Simulation summary

Crystal, Symmetry, Theory, Energy above hull (E_hull) [meV/atom], Cohesion energy [eV/atom], Electronic density of states at the Fermi level N(E_F) [per eV per atom], γ_band [mJ/(mol K²)], ρ [g/cm^3], ΔH_f (incl. SOC) [eV/atom]
Co5W, P-62m, DFT (r2SCAN), 169, 5.10, 0.97, 13.68, 11.69, 0.172